Computed values

According to HSE06 + spin-orbit coupling, holes in GaH2P3O10·2H2O [P2/c] (remark: The holes are so heavy that they may hop rather than move in bands, which the calculation assumes) has a Seebeck coefficient at 600 K (doping 1e+18 per cm³) of 749 μV/K, a Seebeck coefficient at 600 K (doping 1e+19 per cm³) of 550 μV/K, a Seebeck coefficient at 600 K (doping 1e+20 per cm³) of 352 μV/K and a Seebeck coefficient at 600 K (doping 1e+21 per cm³) of 152 μV/K.
At the r2SCAN level, Rb2LiAgThO4 [Cm] shows a lowest optical phonon at the zone centre (negative if imaginary) of 58.72 cm⁻¹.
According to r2SCAN+D3(BJ), W3SeS [Cmcm] (remark: doubtful) has a density of states within about 0.2 eV of the Fermi level of 0.665 states/eV per atom.
At the r2SCAN+U shifted to the HSE06 gap level, Fe13O30Ti7 [P1] shows a refractive index at long wavelengths of 2.42, an electronic permittivity of 5.88, a refractive index at 589 nm of 2.56, a birefringence at long wavelengths of 0.153, a birefringence at 589 nm of 0.161 and an onset of direct absorption at 1 per μm of 1.61 eV.
According to TPSS, ferroelectric LiTaO3 [R3c] (at 15 GPa) has a calculated band gap of 4.27 eV. Experimentally, LiTaO3 (R3c) at ambient pressure has a band gap of 4.7 eV.
At the the RPA on formation and cohesion (on r2SCAN's orbitals) level, AsMg2N3 [Cmc2_1] shows a cohesive energy by the RPA of 3.97 eV per atom.
According to r2SCAN, B4C4Ta7 [Immm] has an energy of formation of -0.76 eV per atom.
According to r2SCAN, Ag3Zn7 [C2/m] has a colour CIELAB (L*) of 90, a colour CIELAB (a*) of 1, a colour CIELAB (b*) of 0.00 and a colour CIELAB (C*) of 1.